Calculated properties

In6P3SbAs2 (C2/m)
functional: PET-OMat-S (machine-learned potential)
unit-cell volume: 561.4 Å³
number of atoms in the cell: 24

Ta2TiSi3C6 (P3m1, no. 156)
functional: MACE-MPA-0 (machine-learned potential)
unit-cell volume (Z = 1): 147.1 Å³
volume per atom: 12.26 Å³

BaSnS2 (Pm, no. 6)
functional: optB88-vdW
unit-cell volume (Z = 1): 117.3 Å³
volume per atom: 29.32 Å³

Ca4NiCu3 (Pmm2)
functional: r2SCAN
unit-cell volume: 184.3 Å³
number of formula units Z: 1

La4SnBi2 (I-42d)
functional: r2SCAN+rVV10
unit-cell volume (28 atoms): 950.9 Å³

Hf4PdAg (P4/mmm, no. 123)
functional: r2SCAN
unit-cell volume: 119.2 Å³
number of atoms in the cell: 6

MnPt4Co5 (P4/m)
functional: SevenNet-0 (machine-learned potential)
unit-cell volume: 129.9 Å³
number of atoms in the cell: 10

In2SnO5 (Cmcm)
functional: PET-OMAD-S (machine-learned potential)
unit-cell volume: 455.2 Å³
number of atoms in the cell: 32

ZrIrBi (F-43m, no. 216)
functional: r2SCAN
unit-cell volume: 267.5 Å³
number of formula units Z: 4

ordered Sn0.5Ge0.5O2 (P-421m, no. 113)
functional: PBE
unit-cell volume: 133.6 Å³
number of atoms in the cell: 12

Ti2FePtSb2 (I-42d, no. 122)
functional: HSE06
unit-cell volume: 431.2 Å³
number of formula units Z: 4

Sr2MnReSb4 (I-4m2, no. 119)
functional: LDA
unit-cell volume (16 atoms): 398.6 Å³

Ba4AgGe3 (Pmm2)
functional: r2SCAN
unit-cell volume (Z = 1): 275.0 Å³

Al2(HPO4)(H2PO4)(PO4) (P1, no. 1)
functional: r2SCAN
unit-cell volume (Z = 1): 284.6 Å³

Sc6SiSe5 (C2/m, no. 12)
functional: r2SCAN
unit-cell volume: 492.2 Å³
number of atoms in the cell: 24

HfTiPd2Ge4 (P4mm, no. 99)
functional: r2SCAN
unit-cell volume: 131.1 Å³
number of formula units Z: 1